Simulation summary

[DFT (r2SCAN)] hafnium zirconium indium carbide (HfZrInC) (space group P-6m2): energy above hull = 0.0 meV/atom, cohesive energy = 6.34 eV/atom, states at Fermi level = 0.25 per eV per atom, unenhanced Sommerfeld coefficient = 2.32 mJ/(mol K²), density = 9.15 g/cm³, formation energy with spin-orbit coupling = -0.828 eV/atom
[DFT (r2SCAN)] Nb-Au compound Nb8Au (space group I4/mmm): energy above hull = 3 meV/atom, cohesive energy = 6.16 eV/atom, states at Fermi level = 0.81 per eV per atom, unenhanced Sommerfeld coefficient = 17.28 mJ/(mol K²), density = 9.67 g/cm³, formation energy with spin-orbit coupling = -0.079 eV/atom
[DFT (r2SCAN)] Pu4C2Cl5 (space group Immm): energy above hull = 0.0 meV/atom, cohesive energy = 4.88 eV/atom, states at Fermi level = 0.47 per eV per atom, unenhanced Sommerfeld coefficient = 12.1 mJ/(mol K²), density = 7.91 g/cm³, formation energy with spin-orbit coupling = -1.678 eV/atom
[DFT (r2SCAN)] La-Cu-Au compound La3Cu4Au2 (space group C2/m): energy above hull = 17 meV/atom, cohesive energy = 4.27 eV/atom, states at Fermi level = 0.62 per eV per atom, unenhanced Sommerfeld coefficient = 13.14 mJ/(mol K²), density = 8.95 g/cm³, formation energy with spin-orbit coupling = -0.480 eV/atom
[DFT (r2SCAN)] Zr-Nb compound Zr2Nb (space group C2/m): energy above hull = 75 meV/atom, cohesive energy = 5.86 eV/atom, states at Fermi level = 1.26 per eV per atom, unenhanced Sommerfeld coefficient = 8.91 mJ/(mol K²), density = 7.13 g/cm³
[DFT (r2SCAN)] hafnium gallium phosphide (Hf6GaP2) (space group P-62m): energy above hull = 79 meV/atom, cohesive energy = 6.14 eV/atom, states at Fermi level = 0.22 per eV per atom, unenhanced Sommerfeld coefficient = 4.77 mJ/(mol K²), density = 12.02 g/cm³, formation energy with spin-orbit coupling = -0.835 eV/atom
[DFT (r2SCAN)] Y-Ir-Ag-In compound Y3Ir2AgIn3 (space group P-62m): energy above hull = 7 meV/atom, cohesive energy = 4.78 eV/atom, states at Fermi level = 0.66 per eV per atom, unenhanced Sommerfeld coefficient = 14.04 mJ/(mol K²), density = 9.38 g/cm³, formation energy with spin-orbit coupling = -0.698 eV/atom
[DFT (r2SCAN)] Sc-Rh-In compound Sc2Rh5In (space group Pbam): energy above hull = 50 meV/atom, cohesive energy = 5.44 eV/atom, states at Fermi level = 0.72 per eV per atom, unenhanced Sommerfeld coefficient = 13.60 mJ/(mol K²), density = 9.57 g/cm³